DFT results

When the 237Np Mössbauer spectrum of CdScNpO6 (P-31c) is calculated with DFT (r2SCAN), the δ(Np) relative to NpAl2 is -81 mm/s, the Np Mössbauer quadrupole coupling constant e²qQ is 65.92 mm/s, the Np-site Vzz is 33.7 ×10²¹ V/m² and the electric field gradient asymmetry η at the neptunium nucleus is 0.00.

We ran DFT (r2SCAN) on the 237Np Mössbauer resonance in Sr2NpZrO6 (C2/m, monoclinic) and found that its δ(Np) relative to NpAl2 is -11 mm/s.

We ran DFT (r2SCAN) on the 237Np Mössbauer resonance in Na3Np2VN6 (C2/m, monoclinic) and found that its δ(Np) relative to NpAl2 is -45 mm/s.

We ran r2SCAN+rVV10 on the 237Np Mössbauer resonance in NpBr2Cl3 (Imm2, orthorhombic) and found that its δ(Np) relative to NpAl2 is -20 mm/s.